Compound; Symmetry; System; Functional; Remark; Result
Br6CdNp; C2/m; -; r²SCAN+rVV10; -; "cadmium electric field gradient (V_zz) 6.93 ×10²¹ V/m²; cadmium electric field gradient (EFG) asymmetry parameter 0.03"
CeTe; Fm-3m; -; r²SCAN+rVV10; -; "spectral position of the reflectivity minimum 500 nm; R_min at the reflectivity dip 9 %"
AsFe2I; R3m; -; r²SCAN+rVV10; -; "density of states N(E) averaged over approximately E_F ± 0.2 eV 0.423 states/eV per atom; Fermi-surface average of v_F 2.330 10⁵ m/s; spin polarization near E_F -35.81 %; largest local spin magnetic moment μ_spin 2.931 Bohr magnetons"
MgCrVS4; Imma; -; DFT-r2SCAN; -; "m_h* along a 0.96 m0; m_h* along c 2.3 m0; effective hole mass parallel to b 5.1 m0"
O5TaV; Pnma; mobile electrons; HSE06 + SOC; -; "thermoelectric power at 300 K and a carrier density of 1e+18 cm⁻³ -452 uV/K; thermoelectric power at 300 K and a carrier density of 1e+19 cm⁻³ -259 uV/K; thermoelectric power at 300 K and a carrier density of 1e+20 cm⁻³ -107 uV/K; thermoelectric power at 300 K and a carrier density of 1e+21 cm⁻³ -25 uV/K"
crystalline Mo3Cd deposited on amorphous ZrO2, interfacial oxygen 2 nm⁻²; -; -; r²SCAN with HSE06 band edges; "a learned potential made the glass; doubtful"; Schottky barrier height for holes 3.826 eV
Bi3Ca; Cmcm; -; r²SCAN+rVV10; -; "real part of the dielectric constant at a wavelength of 633 nm -17; ε_2 at 633 nm 17"
Ba2MgO6Ru; Fm-3m; -; DFT-r2SCAN; -; "T_Curie 101 K; mean-field estimate of the ordering temperature 154 K; paramagnetic Curie temperature θ_p 154 K; magnon band width 69 meV"